triclinic K$_{15}$Ga$_{7}$Al$_{8}$O$_{27}$(NH)(OH)F$_{3}$(010) surface (P1, no. 1) / r2SCAN / surface energy σ: 0.9 J m-2
hexagonal SnSeS (P6$_{3}$mc, no. 186) / r²SCAN+rVV10 / ab-plane effective electron mass: 0.31 mₑ / effective electron mass in the c direction: 0.47 mₑ
orthorhombic Ca$_{2}$Ru$_{2}$Rh$_{3}$B$_{4}$ (Fmmm, no. 69) / r2SCAN / shear elastic modulus: 77.1 GPa / Young modulus: 200 GPa / Poisson's ratio: 0.30 / theoretical density: 6.97 g/cm3 / inverse volume compressibility: 162 GPa / universal anisotropy index (5G_V/G$_{R}$ + K$_{V}$/K$_{R}$ − 6): 0.37
orthorhombic LiEuBS$_{3}$ (Pnma, no. 62) / r2SCAN / mean atoms-in-molecules (AIM) charge on Li: 0.90 e / mean atoms-in-molecules (AIM) charge on Eu: 1.55 e / mean atoms-in-molecules (AIM) charge on B: 1.66 e / mean atoms-in-molecules (AIM) charge on S: -1.37 e
tetragonal CePtSi (I4$_{1}$md, no. 109) / r2SCAN / 5d orbital population per Ce atom (occupied states): 2.1 / occupied Ce 5d band centre relative to E$_{F}$: -2.70 eV / 4f orbital population per Ce atom (occupied states): 1.1 / occupied Ce 4f band centre relative to E$_{F}$: -0.32 eV / 5d orbital population per Pt atom (occupied states): 8.9 / occupied Pt 5d band centre relative to E$_{F}$: -3.89 eV
monoclinic C$_{2}$H$_{9}$MnNO$_{7}$P$_{2}$ (Cc, no. 9) / r²SCAN+U+rVV10 / magnitude of the Mn quadrupole coupling constant: 21.2 MHz / highest zero-field quadrupole resonance frequency of the Mn nuclei: 5.86 MHz
rhombohedral SrLaSbTe (R3m, no. 160), Sb-site C / r²SCAN+rVV10 with HSE06 band edges (remark: further charges may be stable) / zero-phonon transition energy for electron capture by the q = 0 defect: 0.76 eV / relaxation energy for electron capture in charge state 0: 0.31 eV / average phonon energy for electron capture in charge state 0: 22 meV / lower limit of the Huang-Rhys parameter for electron capture at q = 0: 14.0 / classical electron capture barrier for charge state 0: 0.17 eV / E$_{em}$ (radiative e⁻ capture, initial charge 0): 0.45 eV
AlTi4Te8 (F-43m) / HSE06 / size of the largest magnetic moment inside any titanium atomic sphere: 0.75 Bohr magnetons
monoclinic BiCrAsO$_{6}$ (C2, no. 5) / r²SCAN+U / distance between the nearest arsenic and oxygen atoms: 1.82 Å / distance between the nearest chromium and oxygen atoms: 1.83 Å / distance between the nearest bismuth and oxygen atoms: 2.31 Å
tetragonal Sr$_{2}$TaVO$_{6}$ (I4/m, no. 87) / r²SCAN + spin-orbit coupling / V orbital moment for magnetization along the c axis: 0.000 Bohr magnetons
HfSn4SSe9, P substituting for Se (site 2 of 9) in a sheet, 1 in 18 / r²SCAN+rVV10 (remark: doubtful) / work function: 6.1 eV
Sc2InAlN4 (R-3m), -1% uniaxial strain along [0001] / PBEsol / avg. transverse strain ε$_{T}$: 0.195 %
tetragonal ScRhAu$_{2}$ (P4/mmm, no. 123) / PET-MAD-S 1.6 (machine-learned potential) / formation enthalpy: -0.7 eV atom⁻¹
MgRh2Zn2 (P4/mbm) / r2SCAN / imaginary dielectric function ε$_{2}$ (interband only) at 3 eV: 9.2 / imaginary dielectric function ε$_{2}$ (interband only) at 5 eV: 8.2
hexagonal La$_{6}$CuSn$_{2}$ (P$\bar{6}$2m, no. 189) / r2SCAN / electric field gradient V$_{zz}$ at Cu: 1.67 ×10²¹ V/m² / η$_{Q}$(Cu): 0.00 / magnitude of the Cu quadrupole coupling constant: 8.87 MHz / highest zero-field quadrupole resonance frequency of the Cu nuclei: 4.44 MHz / electric field gradient V$_{zz}$ at Sn: -2.32 ×10²¹ V/m² / η$_{Q}$(Sn): 0.01
triclinic C$_{13}$H$_{14}$BN$_{3}$O (P1, no. 1) / r²SCAN+rVV10 / C$_{24}$: 1.2 GPa / C$_{25}$: -0.6 GPa / C$_{26}$: -1.7 GPa / C$_{34}$: -0.9 GPa / C$_{35}$: -4.2 GPa / C$_{36}$: -0.5 GPa